Computed values

At the r²SCAN level, PdCoNiS4 [Imma] shows a permittivity at 633 nm (ε1) of 2.7 and a permittivity at 633 nm (ε2) of 17.

According to r²SCAN, Cd2Zn4Se4STe [P1] (on the lattice of Mg2Zn4Se4STe) has a lowest optical phonon at the zone centre (negative if imaginary) of 42.66 cm⁻¹, a mean electronic relative permittivity of 6.402 and a long-wavelength refractive index (mean over directions) of 2.530.